1. Mg2GeSe4 (space group Fd-3m): DFT (PBEsol) volume 22.8 Å3/atom
2. RuAsTe (space group P2_1/c, no. 14), temperature: 300: Boltzmann equation in PET-MAD, on a structure that the potential relaxed and DFT didn't fractional contribution of the wave-like channel to κ_ph at room temperature from the BTE using a machine-learning potential (MLP) 0.50 %, MLIP-BTE ratio of four-phonon to total scattering for heat-conducting modes at room temperature 4.1 %, phonon mean free path at 50% cumulative lattice thermal conductivity at room temperature (BTE, machine-learning potential) 72.4 nm, BTE-calculated a-axis lattice thermal conductivity κ_L at room temperature using a machine learning potential (MLP) 18.51 W/mK, κ_ph,b (300 K, MLIP + BTE) 20.35 W/mK, lattice thermal conductivity along [001] at room temperature obtained by solving the BTE with MLIP force constants 20.26 W/mK
3. Gd2Ni2O5 (space group Ima2, no. 46): r2SCAN+U ρ 7.59 g/cm^3, ΔE vs. competing phases 152 meV per atom
4. Ta2V3Si (space group P63/mmc): r2SCAN meta-GGA ρλ along the worst axis 14.9 ×10⁻¹⁶ Ω m²
5. BaLa2MgO5 (space group Immm, no. 71): r2SCAN shifted to the HSE06 gap static refractive index n(0) 1.99, ε_inf 3.96, refractive index n (λ = 589 nm) 2.03, optical anisotropy Δn in the long-wavelength limit 0.020, birefringence value (Δn) at λ = 589 nm 0.021, Abbe coefficient 35
6. InAlS3 (space group P6_1, no. 169): r2SCAN meta-GGA mean net atomic charge of In from Bader analysis 1.42 e, mean net atomic charge of Al from Bader analysis 2.35 e, mean net atomic charge of S from Bader analysis -1.25 e
7. CuRu4Ni3 (space group P2/m, no. 10): r2SCAN meta-GGA formation enthalpy 0.21 eV/atom
8. CsRbAgCuTe2 (space group P3m1, no. 156), periodic 1/1 multilayer: PET-MAD-S 1.6 (machine-learned potential) Debye temperature from elastic wave velocities 179.8 K
9. Nb2Mn3Ni (space group P63/mmc), (11-20) surface: r2SCAN meta-GGA surface energy σ 2.18 J m⁻²
10. anatase titanium dioxide, migration of the O vacancy, q=+2: RPA+ on HSE06's orbitals (remark: not checked against measurements) energy barrier of the second-shortest elementary jump (2.79 Å) 1.37 eV
11. GaAl3BAs5 (space group R3m, no. 160): DFT (PBEsol) elastic stiffness constant C33 167.8 GPa, elastic stiffness constant C44 38.57 GPa, ν_VRH 0.265, hardness (Vickers, empirical estimate) 6.506 GPa, longitudinal sound speed in the polycrystalline material 5.634 km s⁻¹, v_t (polycrystal) 3.185 km s⁻¹
12. KNa2Tl3Br6 (space group C2/m, no. 12): r2SCAN+rVV10 formation enthalpy -1.38 eV/atom
13. (110)-oriented VNiGa2 surface (space group P4/mmm, no. 123), 7.7 Å thin film: vdW-DF3-opt1 calculated energy gap 0.00 eV
14. YAuO2 (space group R-3m, no. 166): r2SCAN meta-GGA electron–LO-phonon coupling constant α_e 1.26, electron polaron binding energy E_p 65 meV, e⁻ polaron eff. mass 0.56 m₀, hole Fröhlich coupling constant 1.95, polaron binding energy for holes 101 meV
15. VRh2Pt4 (space group C2/m, no. 12): r2SCAN meta-GGA bulk modulus 258 GPa
16. YbPt (space group Pnma, no. 62): r2SCAN meta-GGA d(log moment)/d(log volume) -0.49, bulk modulus −V(∂P/∂V) 93.1 GPa